First-principles data

[hybrid DFT (HSE06)] Pd₃Au₂Sn (space group No. 10): unit cell volume (6 atoms) = 99.68 Å³, volume per atom = 16.61 Å³
[r2SCAN+U] LiNiSi₂O₆ (space group No. 15): unit cell volume = 394.8 Å³, number of atoms in the cell = 40
[SOGGA] ordered GaP₀.₆As₀.₄ (space group No. 119): cell volume V (20 atoms) = 417.0 Å³
[SevenNet-l3i5 (machine-learned potential)] CrMoPt₂Ni₁₂ (space group No. 65): volume of the conventional unit cell (32 atoms) = 374.9 Å³
[DFT (PBEsol)] Sr3Bi2 (space group P-3m1): unit cell volume = 195.9 Å³, number of formula units Z = 1, volume per atom = 39.19 Å³
[DFT (PBEsol)] Zr₄SnB₂N₂ (space group No. 186): cell volume (18 atoms) = 241.4 Å³
[DFT (r2SCAN)] LiSb(CO₃)₂ (space group No. 148): unit cell volume (hexagonal axes, Z = 3) = 320.4 Å³
[DFT (r2SCAN)] TeSeO₄ (space group No. 46): unit cell volume = 377.8 Å³, number of atoms in the cell = 24